First-principles data

Crystal  Symmetry  Theory  Result
LuInO3  Pnma, no. 62  MACE-MPA-0+D3(BJ) (machine-learned potential)  conventional cell volume (20 atoms) 251.3 Å³
Ta2Pd  I4/mcm, no. 140  PBEsol  unit cell volume (12 atoms) 203.8 Å³
Be3CdS4  P-43m  MS-PBEl  unit cell volume 137.3 Å³; number of atoms in the cell 8
Ta2PdC  P-3m1, no. 164  r2SCAN  unit cell volume 114.2 Å³; number of atoms in the cell 8; volume per atom 14.27 Å³
GaAl6NSb6  Cm  PBEsol  unit cell volume (Z = 2) 709.7 Å³; volume per atom 25.34 Å³
Mg4Cd4S7Se  P3m1, no. 156  r2SCAN  unit cell volume 391.2 Å³; number of formula units Z 1
SrLaCu2Ge12  I4/mmm, no. 139  PBEsol  volume of the conventional unit cell 644.3 Å³; number of atoms in the cell 32
CaMgSi  P-62m, no. 189  r2SCAN  conventional cell volume (Z = 3) 204.1 Å³; volume per atom 22.68 Å³
Cu4AlGa2BS8  C2  MACE-MPA-0 (machine-learned potential)  unit cell volume 568.0 Å³; number of atoms in the cell 32
Cu2OF2  Ibam, no. 72  r2SCAN  conventional cell volume 220.0 Å³; number of atoms in the cell 20
orthorhombic Ca2Ge  -  RPBE  unit cell volume 353.2 Å³; number of formula units Z 4
CaTeBrF  P4/nmm, no. 129  r2SCAN+rVV10  unit-cell volume 380.0 Å³; number of atoms in the cell 16; volume per atom 23.75 Å³
TaTiWMo  F-43m, no. 216  PET-OMat-S (machine-learned potential)  unit-cell volume 263.5 Å³; number of formula units Z 4
Pb2STe  C2/m, no. 12  r2SCAN  unit cell volume 488.2 Å³; number of formula units Z 4; volume per atom 30.51 Å³
ScZn2Si  P4/mmm, no. 123  PBEsol  cell volume V (Z = 1) 61.25 Å³
Sn3GeSi2N8  Pm, no. 6  PBEsol  volume of the conventional unit cell 188.1 Å³; number of atoms in the cell 14